Simulation summary

r2SCAN meta-GGA predicts that C substituting for O (next to 2 Zr) in Ruddlesden-Popper ZrBa2O4 (I4/mmm) (1 of 20 replaced) has a substitution energy of 9.0 eV.

r²SCAN+SOC predicts that As substituting for P in ScBa2P2 (C2/c) (1 of 12 replaced) (remark: doubtful: it includes the strain energy of another functional's geometry) has a substitution energy of -0.1 eV.